With vdW-DF-cx, we obtain for nickel hexathiohypodiphosphate (C2/m, #12) (remark: not the ground state; doubtful) a unit cell volume (20 atoms) of 357.0 Å³.
Calculations on InGaAl3P2As3 (Cm, #8) with MACE-MPA-0 (machine-learned potential) yield a unit cell volume of 467.8 Å³ and a number of atoms in the cell of 20.
Calculations on lanthanum tetraboride (P4/mbm, #127) with AM05 yield a cell volume (Z = 4) of 218.6 Å³.
Calculations on Zn3STe2 (P3m1, #156) with LDA yield a volume of the conventional unit cell of 298.4 Å³ and a number of atoms in the cell of 12.
With PBEsol, we obtain for ScInBN3 (P-3m1, #164) a volume of the unit cell of 149.7 Å³ and a number of atoms in the cell of 12.
Calculations on Sc2Ga2AlAs5 (I-4m2) with HISS yield a cell volume of 497.3 Å³ and a number of atoms in the cell of 20.
Calculations on Cs2AgBiBr6 (I4/mmm) with MACE-MPA-0 (machine-learned potential) yield a conventional cell volume of 766.1 Å³ and a number of atoms in the cell of 20.
Calculations on La2CuTiO6 (P21/c) with r2SCAN yield a conventional cell volume of 246.0 Å³ and a number of atoms in the cell of 20.